Calculations on rhombohedral Zr3GaSc3O12 (space group R3, no. 146) (temperature: 300) with Boltzmann equation in the hybrid HSE06 yield an average lattice thermal conductivity at room temperature from the Boltzmann transport equation (HSE06) of 3.58 W m-1 K-1, a lowest principal lattice thermal conductivity κ_lat at room temperature with the HSE06 hybrid functional of 3.30 W m-1 K-1, a lattice thermal conductivity anisotropy ratio κ_max/κ_min at room temperature (BTE, HSE06) of 1.26, a mean relative phonon linewidth at room temperature (BTE, HSE06) of 3.24 % and a wave-like tunneling fraction of κL at room temperature from the Boltzmann transport equation with HSE06 of 23.00 %.

Calculations on tetragonal HgMgSi2As4 (space group I-4, no. 82) (temperature: 300, grain: 50) with Boltzmann equation in the hybrid HSE06 yield an average lattice thermal conductivity at room temperature from the Boltzmann transport equation (HSE06) of 4.46 W m-1 K-1, a lowest directional lattice thermal conductivity at room temperature from the Boltzmann transport equation with HSE06 of 4.09 W m-1 K-1, a lattice thermal conductivity anisotropy ratio κ_max/κ_min at room temperature (BTE, HSE06) of 1.13, a mean relative phonon linewidth at room temperature (BTE, HSE06) of 1.18 %, a wave-like tunneling fraction of κL at room temperature from the Boltzmann transport equation with HSE06 of 1.86 % and an orientation-averaged phonon thermal conductivity at room temperature for a crystallite size of 50 nm, calculated with the HSE06 hybrid functional of 1.8 W m-1 K-1.